Q: What does HSE06 give for BaSr₃H₄As₄ (Imm2, #44)?
A: The conventional cell volume (24 atoms) is 595.6 Å³.

Task: estimate the r2SCAN result for K₂SrCdSb₂ (Pmc2₁, #26).
Answer: unit cell volume (Z = 2) 406.6 Å³ and volume per atom 33.88 Å³

Q: What does MACE-MPA-0 (machine-learned potential) give for WTaSb2 (P-6m2)?
A: The cell volume V (4 atoms) is 81.27 Å³.

Q: What does r2SCAN give for SrCaAgF5 (Cmcm)?
A: The unit cell volume (160 atoms) is 2330 Å³.

Q: What does MACE-MPA-0 (machine-learned potential) give for RuPd₃ (Pm3̄m, #221)?
A: The cell volume V (4 atoms) is 59.58 Å³.

Q: What does r2SCAN give for WFeSn (F4̄3m, #216)?
A: The conventional cell volume (12 atoms) is 199.6 Å³.

Task: estimate the MACE-MPA-0 (machine-learned potential) result for ZrHf₂O (Cmmm, #65).
Answer: volume of the conventional unit cell (Z = 2) 138.3 Å³ and volume per atom 17.29 Å³

Q: What does r2SCAN give for NaSi₂As₂ (C2/m, #12)?
A: The cell volume V is 470.0 Å³, the number of atoms in the cell is 20 and the volume per atom is 23.50 Å³.

Task: estimate the SCAN result for BaLaIr₂Si₆ (P4mm, #99).
Answer: unit cell volume (Z = 1) 184.3 Å³ and volume per atom 18.43 Å³

Q: What does PET-MAD-S 1.6 (machine-learned potential) give for CsLi3O2 (P-3m1)?
A: The unit-cell volume (6 atoms) is 123.5 Å³.

Q: What does optB88-vdW give for Ni2PdS4 (Cmmm)?
A: The unit cell volume is 223.9 Å³ and the number of atoms in the cell is 14.

Task: estimate the PBE result for Ba₂PdO₃ (Immm, #71).
Answer: unit cell volume (Z = 2) 214.0 Å³ and volume per atom 17.83 Å³

Q: What does PBE give for BaPb (Cmcm, #63)?
A: The unit cell volume is 352.7 Å³ and the number of formula units Z is 4.

Task: estimate the r2SCAN result for Ba₅PtAu₂O (Cmc2₁, #36).
Answer: cell volume V (36 atoms) 1251 Å³

Q: What does r2SCAN give for Rb₂MnPbS₄ (I4̄2m, #121) (remark: not the ground state)?
A: The unit-cell volume is 440.8 Å³ and the number of atoms in the cell is 16.

Task: estimate the PW91 result for TaNbW₂ (F4̄3m, #216).
Answer: conventional cell volume 271.1 Å³ and number of formula units Z 4